DFT results

r2SCAN meta-GGA predicts that Pd2Sb2SrZr (No. 164) has a n(Zr 4d) per atom summed over filled states of 2.9, an E_F-referenced center of mass of the occupied Zr 4d partial DOS of -2.98 eV, a n(Pd 4d) per atom summed over filled states of 9.4, an E_F-referenced center of mass of the occupied Pd 4d partial DOS of -3.60 eV, a n(Sb 5s) per atom summed over filled states of 1.6 and an E_F-referenced center of mass of the occupied Sb 5s partial DOS of -10.05 eV.
r2SCAN meta-GGA gives Al8Eu3Gd (No. 160) a n(Eu 5d) per atom summed over filled states of 1.9, an E_F-referenced center of mass of the occupied Eu 5d partial DOS of -2.28 eV, a n(Eu 4f) per atom summed over filled states of 6.8, an E_F-referenced center of mass of the occupied Eu 4f partial DOS of -0.40 eV, a n(Gd 5d) per atom summed over filled states of 2.2 and an E_F-referenced center of mass of the occupied Gd 5d partial DOS of -1.87 eV.
r²SCAN+rVV10 predicts that BaPdTe (No. 194) has a n(Ba 5p) per atom summed over filled states of 6.0, an occupied Ba 5p band centre relative to the VBM of -14.23 eV, a n(Pd 4d) per atom summed over filled states of 9.6, an occupied Pd 4d band centre relative to the VBM of -2.92 eV, a n(Te 5s) per atom summed over filled states of 1.8 and an occupied Te 5s band centre relative to the VBM of -12.07 eV.
r2SCAN meta-GGA predicts that D0a MoNi3 has a n(Mo 4d) per atom summed over filled states of 5.4, an E_F-referenced center of mass of the occupied Mo 4d partial DOS of -3.43 eV, a n(Ni 3d) per atom summed over filled states of 8.8 and an E_F-referenced center of mass of the occupied Ni 3d partial DOS of -2.37 eV.
r²SCAN+rVV10 predicts that LuMnRbS3 (No. 63) has a n(Rb 4p) per atom summed over filled states of 6.0, an occupied Rb 4p band centre relative to the VBM of -10.52 eV, a n(Lu 5d) per atom summed over filled states of 2.0, a n(Lu 4f) per atom summed over filled states of 14, an occupied Lu 4f band centre relative to the VBM of -4.11 eV and a n(Mn 3d) per atom summed over filled states of 5.4.
r2SCAN meta-GGA gives AuF6Sb (No. 2) a n(Au 5d) per atom summed over filled states of 9.7, an occupied Au 5d band centre relative to the VBM of -0.75 eV, a n(Sb 5s) per atom summed over filled states of 0.6, an occupied Sb 5s band centre relative to the VBM of -9.80 eV, a n(Sb 5p) per atom summed over filled states of 0.8 and an occupied Sb 5p band centre relative to the VBM of -6.51 eV.
r2SCAN meta-GGA gives Nb3Rh2Pt (P4/mmm) a n(Nb 4d) per atom summed over filled states of 4.2, an E_F-referenced center of mass of the occupied Nb 4d partial DOS of -2.47 eV, a n(Rh 4d) per atom summed over filled states of 8.2, an E_F-referenced center of mass of the occupied Rh 4d partial DOS of -3.00 eV, a n(Pt 5d) per atom summed over filled states of 8.8 and an E_F-referenced center of mass of the occupied Pt 5d partial DOS of -4.11 eV.
r2SCAN meta-GGA gives La2Pd4Zn3Ga (P-4m2) a n(La 5d) per atom summed over filled states of 2.2, an E_F-referenced center of mass of the occupied La 5d partial DOS of -2.48 eV, a n(La 4f) per atom summed over filled states of 0.2, an E_F-referenced center of mass of the occupied La 4f partial DOS of -1.90 eV, a n(Pd 4d) per atom summed over filled states of 9.4 and an E_F-referenced center of mass of the occupied Pd 4d partial DOS of -3.30 eV.
r2SCAN meta-GGA gives Mo3NiB3 (Cmcm) a n(Mo 4d) per atom summed over filled states of 5.1, an E_F-referenced center of mass of the occupied Mo 4d partial DOS of -3.66 eV, a n(Ni 3d) per atom summed over filled states of 8.7, an E_F-referenced center of mass of the occupied Ni 3d partial DOS of -2.97 eV, a n(B 2p) per atom summed over filled states of 2.5 and an E_F-referenced center of mass of the occupied B 2p partial DOS of -5.06 eV.
r2SCAN meta-GGA predicts that double perovskite IrO6Sr2Y (No. 225) has a n(Y 4d) per atom summed over filled states of 1.4, an E_F-referenced center of mass of the occupied Y 4d partial DOS of -4.17 eV, a n(Ir 5d) per atom summed over filled states of 6.3, an E_F-referenced center of mass of the occupied Ir 5d partial DOS of -4.82 eV, a n(O 2p) per atom summed over filled states of 5.0 and an E_F-referenced center of mass of the occupied O 2p partial DOS of -3.74 eV.
r²SCAN+rVV10 gives C10H14CoN8O2 (No. 2) a n(N 2p) per atom summed over filled states of 3.3, an occupied N 2p band centre relative to the VBM of -4.51 eV, a n(H 1s) per atom summed over filled states of 0.7 and an occupied H 1s band centre relative to the VBM of -6.18 eV.
r2SCAN meta-GGA gives Cu2FeGa (No. 123) a n(Cu 3d) per atom summed over filled states of 9.7, an E_F-referenced center of mass of the occupied Cu 3d partial DOS of -3.42 eV, a n(Fe 3d) per atom summed over filled states of 6.8, an E_F-referenced center of mass of the occupied Fe 3d partial DOS of -2.62 eV, a n(Ga 4s) per atom summed over filled states of 1.3 and an E_F-referenced center of mass of the occupied Ga 4s partial DOS of -7.19 eV.
r²SCAN+rVV10 gives Br8HgRb6 (No. 148) a n(Rb 4p) per atom summed over filled states of 6.0, an occupied Rb 4p band centre relative to the VBM of -9.07 eV, a n(Hg 5d) per atom summed over filled states of 10, an occupied Hg 5d band centre relative to the VBM of -5.13 eV, a n(Br 4p) per atom summed over filled states of 5.7 and an occupied Br 4p band centre relative to the VBM of -0.72 eV.
r2SCAN meta-GGA gives Ag7BiMg2Sn2 (No. 65) a n(Bi 6s) per atom summed over filled states of 1.9, an E_F-referenced center of mass of the occupied Bi 6s partial DOS of -11.10 eV, a n(Bi 6p) per atom summed over filled states of 3.7 and an E_F-referenced center of mass of the occupied Bi 6p partial DOS of -3.31 eV.
r²SCAN+rVV10 gives lutetium polonide (No. 225) a n(Lu 5d) per atom summed over filled states of 2.3, an E_F-referenced center of mass of the occupied Lu 5d partial DOS of -3.50 eV, a n(Lu 4f) per atom summed over filled states of 14, an E_F-referenced center of mass of the occupied Lu 4f partial DOS of -6.82 eV, a n(Po 6p) per atom summed over filled states of 4.4 and an E_F-referenced center of mass of the occupied Po 6p partial DOS of -4.87 eV.
r2SCAN meta-GGA gives Cu2Ga2HfY (No. 187) a n(Ga 4s) per atom summed over filled states of 1.2, an E_F-referenced center of mass of the occupied Ga 4s partial DOS of -6.74 eV, a n(Ga 4p) per atom summed over filled states of 2.6 and an E_F-referenced center of mass of the occupied Ga 4p partial DOS of -2.53 eV.
r²SCAN+rVV10 predicts that AsSbSr3 (No. 14) has a n(As 4p) per atom summed over filled states of 4.9 and an occupied As 4p band centre relative to the VBM of -1.09 eV.
r²SCAN+rVV10 predicts that Ba2Bi2Ca (No. 36) has a n(Ba 5p) per atom summed over filled states of 6.0, an occupied Ba 5p band centre relative to the VBM of -13.53 eV, a n(Bi 6s) per atom summed over filled states of 1.8, an occupied Bi 6s band centre relative to the VBM of -9.45 eV, a n(Bi 6p) per atom summed over filled states of 4.9 and an occupied Bi 6p band centre relative to the VBM of -0.89 eV.
r2SCAN meta-GGA gives Fe10ScY (No. 47) a n(Y 4d) per atom summed over filled states of 2.3, an E_F-referenced center of mass of the occupied Y 4d partial DOS of -2.18 eV, a n(Sc 3d) per atom summed over filled states of 1.9, an E_F-referenced center of mass of the occupied Sc 3d partial DOS of -1.83 eV, a n(Fe 3d) per atom summed over filled states of 6.8 and an E_F-referenced center of mass of the occupied Fe 3d partial DOS of -2.34 eV.
r²SCAN+U gives IrNiO6Sr2 (No. 225) a n(Ni 3d) per atom summed over filled states of 8.1, an occupied Ni 3d band centre relative to the VBM of -3.41 eV, a n(Ir 5d) per atom summed over filled states of 6.0, an occupied Ir 5d band centre relative to the VBM of -5.37 eV, a n(O 2p) per atom summed over filled states of 5.1 and an occupied O 2p band centre relative to the VBM of -3.08 eV.
r2SCAN meta-GGA gives AlRu5Ta4 (No. 123) a n(Ta 5d) per atom summed over filled states of 3.7, an E_F-referenced center of mass of the occupied Ta 5d partial DOS of -3.60 eV, a n(Ru 4d) per atom summed over filled states of 7.3, an E_F-referenced center of mass of the occupied Ru 4d partial DOS of -3.43 eV, a n(Al 3p) per atom summed over filled states of 2.2 and an E_F-referenced center of mass of the occupied Al 3p partial DOS of -4.21 eV.
r2SCAN meta-GGA predicts that BaGaIn (No. 187) has a n(Ga 4s) per atom summed over filled states of 1.2, an E_F-referenced center of mass of the occupied Ga 4s partial DOS of -6.13 eV, a n(Ga 4p) per atom summed over filled states of 2.6 and an E_F-referenced center of mass of the occupied Ga 4p partial DOS of -1.81 eV.
r2SCAN meta-GGA gives AgRh3Sb4Sr2 (No. 115) a n(Rh 4d) per atom summed over filled states of 8.6, an E_F-referenced center of mass of the occupied Rh 4d partial DOS of -2.39 eV, a n(Ag 4d) per atom summed over filled states of 9.8, an E_F-referenced center of mass of the occupied Ag 4d partial DOS of -5.41 eV, a n(Sb 5s) per atom summed over filled states of 1.6 and an E_F-referenced center of mass of the occupied Sb 5s partial DOS of -9.92 eV.
r2SCAN meta-GGA gives B2 AlSc (No. 221) a n(Sc 3d) per atom summed over filled states of 2.0, an E_F-referenced center of mass of the occupied Sc 3d partial DOS of -1.92 eV, a n(Al 3p) per atom summed over filled states of 2.4 and an E_F-referenced center of mass of the occupied Al 3p partial DOS of -2.76 eV.